compound & space group & method & highest long-lived on-site d-electron moment in the paramagnetic (PM) phase [Bohr magnetons] & max. instantaneous d moment [Bohr magnetons] & quasiparticle mass enhancement factor m*/m_b \\
\hline
MoTa₃W₂ & P3m1, no. 156 & PBEsol+DMFT & 0.045 & 1.728 & 1.015 \\
CoCu₄Ta & F-43m, no. 216 & PBEsol+DMFT & 0.279 & 1.487 & 1.264 \\